{"compound": "SiH/In2Se3-tet heterobilayer", "method": "r2SCAN+rVV10 with HSE06 band edges", "conduction-band offset (SiH minus In2Se3-tet) [eV]": 1.37}
{"compound": "BN/PtTeSe heterobilayer", "method": "r2SCAN+rVV10 with HSE06 band edges", "conduction-band offset (BN minus PtTeSe) [eV]": 3.43}
{"compound": "CdBr2/PdS2 heterobilayer", "method": "r2SCAN+rVV10 with HSE06 band edges", "conduction-band offset (CdBr2 minus PdS2) [eV]": 0.435}
{"compound": "InOCl/HfNCl heterobilayer", "method": "r2SCAN+rVV10 with HSE06 band edges", "conduction-band offset (InOCl minus HfNCl) [eV]": -0.384}
{"compound": "PtTeS/MoSe2 heterobilayer", "method": "r2SCAN+rVV10 with HSE06 band edges", "conduction-band offset (PtTeS minus MoSe2) [eV]": -1.245}
{"compound": "MgI2/WSi2N4 heterobilayer", "method": "r2SCAN+rVV10 with HSE06 band edges", "conduction-band offset (MgI2 minus WSi2N4) [eV]": 0.454}